Computed values

Within r2SCAN+rVV10, AgSb2Se6 in P-31m, No. 162 is found to have a net moment per formula unit of 0.00 μB.

Within r2SCANh, CaNb6O16 in Amm2, No. 38 is found to have a net moment per formula unit of 0.00 μB.

Mg8Al8O7N8S in P1, No. 1 was studied in hybrid DFT (HSE06), where its net moment per formula unit equals 0.00 μB.

FeBi2 in I4/mcm, No. 140 was studied in DFT (r2SCAN), where its net moment per formula unit equals 0.00 μB.

Li2AlB in F-43m, No. 216 was studied in DFT-PBE, where its net moment per formula unit equals 0.00 μB.

NiBSb2 in I4/mmm, No. 139 was studied in r2SCAN+rVV10, where its net moment per formula unit equals 0.00 μB.

Al2CoNi in P4/mmm, No. 123 was studied in rSCAN, where its net moment per formula unit equals 0.67 μB.

Ca3MgSn2 in I-42d, No. 122 was studied in DFT (r2SCAN), where its net moment per formula unit equals 0.00 μB.

Within DFT (r2SCAN), zinc aluminum selenide in C2/m, No. 12 is found to have a net moment per formula unit of 0.00 μB.

Within r2SCAN+U, CaNi3O7 in R-3, No. 148 is found to have a net moment per formula unit of 0.00 μB.

Within DFT (r2SCAN), Na2Be3H8 in C2 is found to have a net moment per formula unit of 0.00 μB.

HfFe5 in F-43m, No. 216 was studied in DFT (LDA), where its net moment per formula unit equals 8.72 μB.

Within DFT (r2SCAN), Zn2GeSiAs4 in I-4, No. 82 is found to have a net moment per formula unit of 0.00 μB.

Within DFT (r2SCAN), LaTiTaNbO8 in P2, No. 3 (remark: another spin order may be lower) is found to have a net moment per formula unit of 1.00 μB.

Within r2SCAN+rVV10, Zr3Te4 in R3m, No. 160 is found to have a net moment per formula unit of 0.00 μB.

Nd3Cu3As4 in I-43d, No. 220 was studied in r2SCAN+rVV10 (remark: 4f moments left out), where its net moment per formula unit equals 0.00 μB.